{"compound": "amorphous 68.1Al2O3-27.6HfO2-4.3Ta2O5 (mol%)", "method": "r²SCAN+rVV10", "remark": "a learned potential made the glass", "glass-limit thermal conductivity at 300 K from Cahill's formula [W m-1 K-1]": 1.3, "high-temperature amorphous limit of thermal conductivity (Cahill–Pohl) [W m-1 K-1]": 1.5, "longitudinal speed of sound [km/s]": 6.52, "transverse sound velocity [km/s]": 3.56}
{"compound": "amorphous 57ZrO2·43HfO2", "method": "r²SCAN+rVV10", "remark": "a learned potential made the glass", "glass-limit thermal conductivity at 300 K from Cahill's formula [W m-1 K-1]": 0.99, "high-temperature amorphous limit of thermal conductivity (Cahill–Pohl) [W m-1 K-1]": 1.1, "longitudinal speed of sound [km/s]": 5.31, "transverse sound velocity [km/s]": 2.73}